Calculated properties

Crystal & Space group & Functional & Result \\
\hline
Ba$_3$TiNb$_4$O$_{15}$ & P4bm & r²SCAN & main component V$_{zz}$ of the EFG tensor at Ti -1.10 ×10²¹ V/m²; electric field gradient asymmetry η at the titanium nucleus 1; Ti quadrupolar coupling magnitude 6.57 MHz; frequency of the uppermost Ti NQR line 1.26 MHz; main component V$_{zz}$ of the EFG tensor at Nb -4.64 ×10²¹ V/m²; electric field gradient asymmetry η at the niobium nucleus 0.54 \\
Y$_3$Se$_2$S & P$\bar{3}$m1 & r²SCAN & main component V$_{zz}$ of the EFG tensor at Se 1.12 ×10²¹ V/m²; electric field gradient asymmetry η at the selenium nucleus 0.00; main component V$_{zz}$ of the EFG tensor at S -0.61 ×10²¹ V/m²; electric field gradient asymmetry η at the sulfur nucleus 0.00; S quadrupolar coupling magnitude 1.03 MHz; frequency of the uppermost S NQR line 0.515 MHz \\
Hf$_2$FeCoIr$_2$In$_2$ & P$\bar{4}$m2 & r²SCAN & main component V$_{zz}$ of the EFG tensor at Co 0.66 ×10²¹ V/m²; electric field gradient asymmetry η at the cobalt nucleus 0.66; Co quadrupolar coupling magnitude 6.66 MHz; frequency of the uppermost Co NQR line 1.36 MHz; main component V$_{zz}$ of the EFG tensor at In -1.08 ×10²¹ V/m²; electric field gradient asymmetry η at the indium nucleus 0.71 \\
Sr3Co4Sn4 & I-43m & r²SCAN & main component V$_{zz}$ of the EFG tensor at Sr -10.0 ×10²¹ V/m²; electric field gradient asymmetry η at the strontium nucleus 0.10; Sr quadrupolar coupling magnitude 73.8 MHz; frequency of the uppermost Sr NQR line 12.3 MHz; main component V$_{zz}$ of the EFG tensor at Co 3.64 ×10²¹ V/m²; electric field gradient asymmetry η at the cobalt nucleus 0.58 \\
SrYAgSe$_3$ & P2$_1$/m & r²SCAN+rVV10 & main component V$_{zz}$ of the EFG tensor at Y -1.94 ×10²¹ V/m²; electric field gradient asymmetry η at the yttrium nucleus 0.84 \\
Zn4K3RbBr12 & No. 155 & r²SCAN+rVV10 & main component V$_{zz}$ of the EFG tensor at Rb 0.129 ×10²¹ V/m²; electric field gradient asymmetry η at the rubidium nucleus 0.00; Rb quadrupolar coupling magnitude 0.415 MHz; frequency of the uppermost Rb NQR line 0.208 MHz; main component V$_{zz}$ of the EFG tensor at K 0.33 ×10²¹ V/m²; electric field gradient asymmetry η at the potassium nucleus 0.80 \\
Ca$_2$Pt$_4$Zn$_5$ & Fmmm & r²SCAN & main component V$_{zz}$ of the EFG tensor at Ca 5.05 ×10²¹ V/m²; electric field gradient asymmetry η at the calcium nucleus 0.31; Ca quadrupolar coupling magnitude 4.98 MHz; frequency of the uppermost Ca NQR line 1.06 MHz \\
FeRh$_5$ & Cmmm & r²SCAN & main component V$_{zz}$ of the EFG tensor at Fe -0.11 ×10²¹ V/m²; electric field gradient asymmetry η at the iron nucleus 0.74 \\
TiMn2Rh3 & Cmmm & r²SCAN & main component V$_{zz}$ of the EFG tensor at Ti 0.33 ×10²¹ V/m²; electric field gradient asymmetry η at the titanium nucleus 0.31; Ti quadrupolar coupling magnitude 1.97 MHz; frequency of the uppermost Ti NQR line 0.418 MHz \\
ruthenium monosilicide & P2$_1$/c & r²SCAN & main component V$_{zz}$ of the EFG tensor at Ru 7.03 ×10²¹ V/m²; electric field gradient asymmetry η at the ruthenium nucleus 0.43; Ru quadrupolar coupling magnitude 78.2 MHz; frequency of the uppermost Ru NQR line 22.7 MHz; main component V$_{zz}$ of the EFG tensor at Si 2.85 ×10²¹ V/m²; electric field gradient asymmetry η at the silicon nucleus 0.86 \\
Sc$_5$NiIn$_2$ & Pbam & r²SCAN & main component V$_{zz}$ of the EFG tensor at Ni 4.87 ×10²¹ V/m²; electric field gradient asymmetry η at the nickel nucleus 0.18; Ni quadrupolar coupling magnitude 19.1 MHz; frequency of the uppermost Ni NQR line 9.59 MHz; main component V$_{zz}$ of the EFG tensor at In 11.0 ×10²¹ V/m²; electric field gradient asymmetry η at the indium nucleus 0.12 \\
Cs3RbCr2O8 & P-3m1 & r²SCAN & main component V$_{zz}$ of the EFG tensor at Rb -4.39 ×10²¹ V/m²; electric field gradient asymmetry η at the rubidium nucleus 0.00; Rb quadrupolar coupling magnitude 14.2 MHz; frequency of the uppermost Rb NQR line 7.08 MHz; main component V$_{zz}$ of the EFG tensor at Cr -1.02 ×10²¹ V/m²; electric field gradient asymmetry η at the chromium nucleus 0.00 \\
Ta$_3$Pd$_2$Pt$_2$ & Cmmm & r²SCAN & main component V$_{zz}$ of the EFG tensor at Pd -5.24 ×10²¹ V/m²; electric field gradient asymmetry η at the palladium nucleus 0.03; Pd quadrupolar coupling magnitude 83.6 MHz; frequency of the uppermost Pd NQR line 25.1 MHz \\
C2H4AgN3S2 & No. 14 & r²SCAN+rVV10 & main component V$_{zz}$ of the EFG tensor at Ag -9.77 ×10²¹ V/m²; electric field gradient asymmetry η at the silver nucleus 0.30 \\
Zr$_4$Ti$_2$In$_3$C$_3$ & C2/c & r²SCAN & main component V$_{zz}$ of the EFG tensor at Ti 3.18 ×10²¹ V/m²; electric field gradient asymmetry η at the titanium nucleus 0.14; Ti quadrupolar coupling magnitude 19.0 MHz; frequency of the uppermost Ti NQR line 4.06 MHz \\
YMnSi & Pnma & r²SCAN & main component V$_{zz}$ of the EFG tensor at Y -2.16 ×10²¹ V/m²; electric field gradient asymmetry η at the yttrium nucleus 0.47; main component V$_{zz}$ of the EFG tensor at Mn 1.88 ×10²¹ V/m²; electric field gradient asymmetry η at the manganese nucleus 0.73; Mn quadrupolar coupling magnitude 15.0 MHz; frequency of the uppermost Mn NQR line 4.16 MHz \\
C$_3$H$_5$N$_5$O & P2$_1$/c & r²SCAN+rVV10 & main component V$_{zz}$ of the EFG tensor at O -13.2 ×10²¹ V/m²; electric field gradient asymmetry η at the oxygen nucleus 0.72; O quadrupolar coupling magnitude 8.17 MHz; frequency of the uppermost O NQR line 2.27 MHz \\
Sc$_3$CoNi$_8$ & R3m & r²SCAN & main component V$_{zz}$ of the EFG tensor at Co 0.30 ×10²¹ V/m²; electric field gradient asymmetry η at the cobalt nucleus 0.00; Co quadrupolar coupling magnitude 3.01 MHz; frequency of the uppermost Co NQR line 0.644 MHz \\
Rh$_2$GaSi & P4/mmm & r²SCAN & main component V$_{zz}$ of the EFG tensor at Si -1.17 ×10²¹ V/m²; electric field gradient asymmetry η at the silicon nucleus 0.00 \\
Gd$_2$ZnTiO$_6$ & P2$_1$/c & r²SCAN & main component V$_{zz}$ of the EFG tensor at Gd -14.7 ×10²¹ V/m²; electric field gradient asymmetry η at the gadolinium nucleus 0.36; Gd quadrupolar coupling magnitude 451 MHz; frequency of the uppermost Gd NQR line 230 MHz; main component V$_{zz}$ of the EFG tensor at Zn 1.22 ×10²¹ V/m²; electric field gradient asymmetry η at the zinc nucleus 0.92 \\
Na$_2$CaCeBr$_8$ & P2/m & r²SCAN+rVV10 & main component V$_{zz}$ of the EFG tensor at Na 0.66 ×10²¹ V/m²; electric field gradient asymmetry η at the sodium nucleus 0.11; Na quadrupolar coupling magnitude 1.66 MHz; frequency of the uppermost Na NQR line 0.829 MHz; main component V$_{zz}$ of the EFG tensor at Ca -3.68 ×10²¹ V/m²; electric field gradient asymmetry η at the calcium nucleus 0.31 \\
Cd$_3$Zn$_3$(BO$_3$)$_4$ & R3 & r²SCAN & main component V$_{zz}$ of the EFG tensor at Cd 9.61 ×10²¹ V/m²; electric field gradient asymmetry η at the cadmium nucleus 0.47; main component V$_{zz}$ of the EFG tensor at Zn 5.94 ×10²¹ V/m²; electric field gradient asymmetry η at the zinc nucleus 0.38; Zn quadrupolar coupling magnitude 17.5 MHz; frequency of the uppermost Zn NQR line 5.12 MHz \\
La$_4$RuIr & C2/c & r²SCAN & main component V$_{zz}$ of the EFG tensor at Ru 5.45 ×10²¹ V/m²; electric field gradient asymmetry η at the ruthenium nucleus 0.01; Ru quadrupolar coupling magnitude 60.6 MHz; frequency of the uppermost Ru NQR line 18.2 MHz \\
ilmenite-type nickel titanate & - & r²SCAN+U & main component V$_{zz}$ of the EFG tensor at Ni 0.082 ×10²¹ V/m²; electric field gradient asymmetry η at the nickel nucleus 0.00; Ni quadrupolar coupling magnitude 0.320 MHz; frequency of the uppermost Ni NQR line 0.160 MHz; main component V$_{zz}$ of the EFG tensor at Ti 3.08 ×10²¹ V/m²; electric field gradient asymmetry η at the titanium nucleus 0.00 \\
BaAg$_2$P$_4$ & Fddd & r²SCAN & main component V$_{zz}$ of the EFG tensor at P -10.4 ×10²¹ V/m²; electric field gradient asymmetry η at the phosphorus nucleus 0.61 \\
RbPbYO$_3$ & P2$_1$/m & r²SCAN+rVV10 & main component V$_{zz}$ of the EFG tensor at Rb -9.76 ×10²¹ V/m²; electric field gradient asymmetry η at the rubidium nucleus 0.19; Rb quadrupolar coupling magnitude 31.5 MHz; frequency of the uppermost Rb NQR line 15.8 MHz; main component V$_{zz}$ of the EFG tensor at Pb -37.8 ×10²¹ V/m²; electric field gradient asymmetry η at the lead nucleus 0.35 \\
Rb$_2$KTlF$_4$ & P2/m & r²SCAN & main component V$_{zz}$ of the EFG tensor at K 0.59 ×10²¹ V/m²; electric field gradient asymmetry η at the potassium nucleus 0.14; K quadrupolar coupling magnitude 0.855 MHz; frequency of the uppermost K NQR line 0.429 MHz; main component V$_{zz}$ of the EFG tensor at Tl 2.24 ×10²¹ V/m²; electric field gradient asymmetry η at the thallium nucleus 0.73 \\
Pr$_7$SiBr$_{12}$ & R$\bar{3}$ & r²SCAN+rVV10 & main component V$_{zz}$ of the EFG tensor at Si 0.54 ×10²¹ V/m²; electric field gradient asymmetry η at the silicon nucleus 0.00 \\
TiRh$_5$Ga$_4$ & P4/mmm & r²SCAN & main component V$_{zz}$ of the EFG tensor at Ti 0.13 ×10²¹ V/m²; electric field gradient asymmetry η at the titanium nucleus 0.00; Ti quadrupolar coupling magnitude 0.792 MHz; frequency of the uppermost Ti NQR line 0.170 MHz \\
MnRuGe$_4$ & I4/mcm & r²SCAN & main component V$_{zz}$ of the EFG tensor at Mn -7.59 ×10²¹ V/m²; electric field gradient asymmetry η at the manganese nucleus 0.00; Mn quadrupolar coupling magnitude 60.5 MHz; frequency of the uppermost Mn NQR line 18.2 MHz; main component V$_{zz}$ of the EFG tensor at Ru -0.33 ×10²¹ V/m²; electric field gradient asymmetry η at the ruthenium nucleus 0.00 \\
BiCu3Co4O12 & Im-3 & r²SCAN+U & main component V$_{zz}$ of the EFG tensor at Cu -13.7 ×10²¹ V/m²; electric field gradient asymmetry η at the copper nucleus 0.16; Cu quadrupolar coupling magnitude 72.8 MHz; frequency of the uppermost Cu NQR line 36.5 MHz; main component V$_{zz}$ of the EFG tensor at Co -1.21 ×10²¹ V/m²; electric field gradient asymmetry η at the cobalt nucleus 0.84 \\
ScTaSn & P4/nmm & r²SCAN & main component V$_{zz}$ of the EFG tensor at Sc -2.31 ×10²¹ V/m²; electric field gradient asymmetry η at the scandium nucleus 0.00; Sc quadrupolar coupling magnitude 12.3 MHz; frequency of the uppermost Sc NQR line 2.64 MHz; main component V$_{zz}$ of the EFG tensor at Ta 10.3 ×10²¹ V/m²; electric field gradient asymmetry η at the tantalum nucleus 0.00 \\